Compound  Space group  System  Theory  Remark  Result
Al$_4$SnO$_7$  Pmn2$_1$  F dopant on an O site, 4b position, fractional coordinates 0.15, 0.2, 0.66  r2SCAN with HSE06 band edges  -  transition level above valence band (+1/0) 3.68 eV; transition level below conduction band (+1/0) 0.98 eV
ordered BeTe$_{0.6}$Se$_{0.4}$  I$\bar{4}$m2  Co dopant on a Be site, Wyck. 4e, frac. coords [0, 0, 0.2]  DFT-HSE06  -  transition level above valence band (0/-1) 1.80 eV; transition level below conduction band (0/-1) 0.86 eV
Sc$_2$CF$_2$  P$\bar{3}$m1  B dopant on a C site  DD-RSH-CAM  -  transition level above valence band (+1/0) 0.89 eV; transition level below conduction band (+1/0) 1.31 eV; transition level above valence band (0/-1) 1.43 eV; transition level below conduction band (0/-1) 0.77 eV
2H-MoS2  P63/mmc  Ba on Mo's site  DFT-HSE06  further charges may be stable  transition level above valence band (0/-1) 0.29 eV; transition level below conduction band (0/-1) 1.16 eV; transition level above valence band (-1/-2) 1.23 eV; transition level below conduction band (-1/-2) 0.22 eV
lanthanum copper oxyselenide  P4/nmm  F dopant on a Se site  r2SCAN with HSE06 band edges  -  transition level above valence band (+1/-1) 1.06 eV; transition level below conduction band (+1/-1) 1.65 eV
wurtzite AlN  P63mc  C on N's site next to Zr on Al's site  PBE0  -  transition level above valence band (+3/+1) 0.41 eV; transition level above valence band (+1/0) 1.51 eV; transition level above valence band (0/-1) 5.89 eV
zinc monoxide  -  Ag dopant on a Zn site complexed with a Mg dopant on a Zn site  DFT-HSE06  -  transition level above valence band (+1/0) 0.27 eV; transition level below conduction band (+1/0) 2.26 eV; transition level above valence band (0/-1) 1.12 eV; transition level below conduction band (0/-1) 1.41 eV
CaZr$_2$TeO$_8$  Cmmm  interstitial H  DFT-HSE06  -  transition level above valence band (+1/-1) 3.06 eV; transition level below conduction band (+1/-1) 0.88 eV
Zn$_4$P$_6$ON$_{12}$  I$\bar{4}$3m  Zn-on-N antisite  r2SCAN with HSE06 band edges  further charges may be stable  transition level above valence band (+1/-1) 2.85 eV; transition level below conduction band (+1/-1) 1.79 eV; transition level above valence band (-1/-3) 4.56 eV
Y$_4$N$_2$S$_3$  Pnnm  N-on-S antisite, at (0, 0, 0), Wyckoff 2a  DFT-HSE06  -  transition level above valence band (+3/+2) 0.23 eV; transition level below conduction band (+3/+2) 1.89 eV; transition level above valence band (+2/+1) 0.89 eV; transition level below conduction band (+2/+1) 1.24 eV; transition level above valence band (+1/-1) 1.02 eV; transition level below conduction band (+1/-1) 1.11 eV
La2W2O9  P-1  interstitial H  r2SCAN with HSE06 band edges  -  transition level above valence band (+1/0) 3.66 eV; transition level below conduction band (+1/0) 0.83 eV
fergusonite LuNbO4  C2/c  interstitial H  DD-RSH-CAM  -  transition level above valence band (+1/0) 4.59 eV; transition level below conduction band (+1/0) 1.70 eV; transition level above valence band (0/-1) 5.01 eV; transition level below conduction band (0/-1) 1.29 eV
SrBe$_3$O$_4$  P$\bar{6}$2c  Ga dopant on a Be site, Wyckoff 4f, x = 1/3, y = 2/3, z = 0.57  DFT-HSE06  -  transition level above valence band (+1/-1) 4.45 eV; transition level below conduction band (+1/-1) 1.27 eV
AlSnSbO6  P-31c  Mn on Sn's site  DFT-HSE06  further charges may be stable  transition level above valence band (+1/0) 0.13 eV; transition level below conduction band (+1/0) 3.44 eV; transition level above valence band (0/-1) 1.72 eV; transition level below conduction band (0/-1) 1.84 eV; transition level above valence band (-1/-2) 3.05 eV; transition level below conduction band (-1/-2) 0.51 eV
Ruddlesden–Popper Sr3Ti2O7  I4/mmm  interstitial Ti  r2SCAN with HSE06 band edges  further charges may be stable  transition level above valence band (+1/0) 3.44 eV; transition level below conduction band (+1/0) 0.00 eV
MgSn2O3  Pnma  interstitial O  DFT-HSE06  further charges may be stable  transition level above valence band (0/-2) 1.28 eV; transition level below conduction band (0/-2) 0.34 eV
Cd3Te2Se  Cc  Te on Cd's site, site 4a at 0.0 0.24 0.52  r2SCAN+rVV10 with HSE06 band edges  -  transition level above valence band (+2/+1) 0.13 eV; transition level below conduction band (+2/+1) 1.34 eV; transition level above valence band (+1/0) 0.63 eV; transition level below conduction band (+1/0) 0.84 eV; transition level above valence band (0/-1) 1.28 eV; transition level below conduction band (0/-1) 0.18 eV
alpha-BaZn$_2$As$_2$  -  Pr dopant on a Ba site  r2SCAN with HSE06 band edges  further charges may be stable; 4f levels left out  transition level above valence band (+1/0) 0.77 eV; transition level below conduction band (+1/0) 0.01 eV
corundum (aluminum(III) oxide)  -  Si dopant on an Al site complexed with a Zr dopant on an Al site  PBE0  -  transition level above valence band (+2/0) 5.79 eV; transition level above valence band (0/-2) 7.76 eV
K$_6$Na$_3$GaSb$_4$  P6$_3$/mmc  vacancy on the Sb sublattice, at (0, 0, 0), Wyckoff 2a  r2SCAN+rVV10 with HSE06 band edges  further charges may be stable  transition level above valence band (+3/+2) 0.02 eV; transition level below conduction band (+3/+2) 1.36 eV; transition level above valence band (+2/+1) 0.69 eV; transition level below conduction band (+2/+1) 0.69 eV; transition level above valence band (+1/0) 1.35 eV; transition level below conduction band (+1/0) 0.03 eV
ZnAlPSe  R3m  Li on Zn's site  DD-RSH-CAM  further charges may be stable  transition level above valence band (0/-1) 0.62 eV; transition level below conduction band (0/-1) 2.60 eV
C$_{16}$H$_8$F$_4$N$_2$S$_2$  P2$_1$/c  vacancy on the N sublattice  DFT-HSE06  -  transition level above valence band (0/-1) 2.78 eV; transition level below conduction band (0/-1) 1.03 eV
CdGa$_4$As$_4$S  R3m  interstitial H  r2SCAN with HSE06 band edges  -  transition level above valence band (+1/-1) 0.90 eV; transition level below conduction band (+1/-1) 0.34 eV
La3Cu3Sb4  I-43d  Mg on Cu's site  DFT-HSE06  -  transition level above valence band (+1/0) 0.54 eV; transition level below conduction band (+1/0) 0.00 eV